Calculated properties

## Cu<sub>3</sub>SF (P-62c, hexagonal)
r²SCAN+rVV10 results
calculated lowest direct bandgap: 0.80 eV

## Ti<sub>2</sub>TaSi<sub>3</sub> (P2/m, monoclinic)
PET-OMAD-S (machine-learned potential) results
remark: without LO-TO splitting
highest Γ-point phonon frequency: 384 cm^-1

## SnCs<sub>2</sub>ICl<sub>3</sub> (I4mm, tetragonal)
r²SCAN + SOC results
magnitude of the valence-band spin splitting: 0.00 meV
valence-band linear Rashba/Dresselhaus spin-splitting coefficient: 0.07 eV Å
spin-orbit-induced spin splitting in the conduction band: 0.00 meV

## Eu2Cd2As3 (C2/m)
r²SCAN+rVV10 results
bulk elastic modulus: 55 GPa

## TaO<sub>2</sub>(100) [P4<sub>2</sub>/mnm] deposited on Cu<sub>2</sub>ZnGeSe<sub>4</sub>(103) [I-42m]
r²SCAN+rVV10 results
shortest nearest-neighbour distance across the interface: 2.38 Å
interface dipole Δ: -0.0424 eV

## In2Ga2Sb3As (P3m1), +3% biaxial strain in the (0001) plane, other dimensions held
GGA-PBEsol results
DOS near E<sub>F</sub> (about ±0.2 eV): 0.090 states/eV per atom
strain energy: 17.67 meV atom⁻¹
average in-plane normal stress (+ tensile, − compressive): 2.929 GPa

## K2URuO6 (Fm-3m)
r²SCAN results
d<sub>NN</sub>(Ru–O): 1.99 Å
d<sub>NN</sub>(U–O): 2.09 Å
d<sub>NN</sub>(K–O): 2.88 Å

## SnAgTlF<sub>6</sub> (P312, trigonal)
r²SCAN results
energy separation ΔE to the next valence band: 0.00 eV

## ordered ScAs<sub>0.5</sub>P<sub>0.5</sub> (P6<sub>3</sub>/mmc, hexagonal)
r²SCAN results
bulk elastic modulus: 97 GPa

## YbAgS2 (I41/amd)
r²SCAN results
Ag-site V<sub>zz</sub>: 1.59 ×10²¹ V/m²
silver electric field gradient (EFG) asymmetry parameter: 0.04
S-site V<sub>zz</sub>: 9.27 ×10²¹ V/m²
sulfur electric field gradient (EFG) asymmetry parameter: 0.17
magnitude of e²qQ/h at the S site: 15.6 MHz
highest-frequency S NQR line: 7.82 MHz

## C16H13NO4S (P-1)
r²SCAN+rVV10 results
cell volume per atom: 9.6 Å³/atom

## Ga<sub>2</sub>SrO<sub>4</sub> (P2<sub>1</sub>/c, monoclinic), (100) slab, outermost layer a half-occupied layer of O, subsurface a half-occupied layer of Sr, a half-occupied layer of O and O
r²SCAN results
surface formation energy: 1.12 J m-2

## Au<sub>2</sub>Ag<sub>5</sub>Ge (Pbam, orthorhombic)
r²SCAN results
ε<sub>2</sub> at 0.5 eV excluding the intraband (Drude) term: 114
ε<sub>2</sub> at 0.75 eV excluding the intraband (Drude) term: 68
ε<sub>2</sub> at 1 eV excluding the intraband (Drude) term: 44
ε<sub>2</sub> at 1.25 eV excluding the intraband (Drude) term: 28
ε<sub>2</sub> at 1.5 eV excluding the intraband (Drude) term: 21
ε<sub>2</sub> at 2 eV excluding the intraband (Drude) term: 13

## SnIrMg<sub>2</sub> (P6<sub>3</sub>/mmc, hexagonal)
r²SCAN results
ΔE<sub>f</sub>: -0.45 eV atom⁻¹

## Mg<sub>3</sub>Ir<sub>2</sub>Sc<sub>3</sub> (P-62m, hexagonal)
r²SCAN results
bulk elastic modulus: 91 GPa

## NbN(10-10) [P-6m2] deposited on InSb(100) [F-43m]
r²SCAN+rVV10 results
shortest nearest-neighbour distance across the interface: 2.25 Å
interface dipole Δ: 1.63 eV

## In<sub>2</sub>HgCu<sub>2</sub>S<sub>5</sub> (Cm, monoclinic)
HSE06 results
calculated band gap: 0.75 eV

## Te (R-3), interstitial Te
r²SCAN+rVV10 with HSE06 band edges results
(0/-2) defect level above the top of the valence band: 0.58 eV
(0/-2) defect level below the bottom of the conduction band: 0.31 eV

## W(110) [Im-3m] deposited on YF<sub>3</sub>(010) [Pnma]
r²SCAN+rVV10 results
remark: this method failed a lab check: work of separation
work of separation: 0.83 J m-2

## brownmillerite Mn<sub>2</sub>Sr<sub>2</sub>O<sub>5</sub> (Ima2, orthorhombic)
r²SCAN+U shifted to the HSE06 gap results
calculated absorption onset energy minus bandgap: 0.11 eV
α<sub>dir</sub>(589 nm): 0.00 per μm
ideal PCE at 0.5 μm absorber thickness (direct transitions only): 18.0 %

## Pd<sub>2</sub>IrCoLa<sub>8</sub> (P2/m, monoclinic)
r²SCAN results
bare plasma frequency ω<sub>pl</sub>: 2.31 eV
rms Fermi velocity ⟨v_F²⟩^(1/2): 2.87 ×10⁵ m/s
ρ<sub>0λ</sub> product: 28.3 ×10⁻¹⁶ Ω m²
minimum plasma frequency: 2.07 eV
plasma frequency along the direction where it is highest: 2.70 eV
resistivity–mean free path product along the best axis: 21.0 ×10⁻¹⁶ Ω m²

## HfZrTiAg (P4mm)
r²SCAN results
magnitude of e²qQ/h at the Zr site: 8.82 MHz
highest-frequency Zr NQR line: 2.65 MHz
Ti-site V<sub>zz</sub>: 0.19 ×10²¹ V/m²
titanium electric field gradient (EFG) asymmetry parameter: 0.00
magnitude of e²qQ/h at the Ti site: 1.14 MHz
highest-frequency Ti NQR line: 0.244 MHz

## Pb<sub>7</sub>Nb<sub>10</sub> (P-31m, trigonal), -0.8% biaxial strain in the (0001) plane
r²SCAN results
DOS near E<sub>F</sub> (about ±0.4 eV): 0.604 states/eV per atom
strain energy: 1.557 meV atom⁻¹
average in-plane normal stress (+ tensile, − compressive): -1.489 GPa

## FeZnF<sub>5</sub> (P2<sub>1</sub>/c, monoclinic)
r²SCAN+U results
average Bader charge of Zn: 1.55 e
average Bader charge of Fe: 2.17 e
average Bader charge of F: -0.74 e